B8 aluminium arsenide by DFT-r2SCAN => 3p orbital population per Al atom (occupied states) 1.8, 4s orbital population per As atom (occupied states) 1.5, As 4s-band center vs. E$_F$ (occupied states) -10.71 eV, 4p orbital population per As atom (occupied states) 3.8, As 4p-band center vs. E$_F$ (occupied states) -3.11 eV
glassy SiLaO$_x$N$_y$ (Si:La = 81:19, O:N = 84:16) by r2SCAN+rVV10 (remark: a learned potential made the glass) => high-frequency relative permittivity (ε$_∞$) 2.82, relative permittivity ε$_r$ (static) 8.40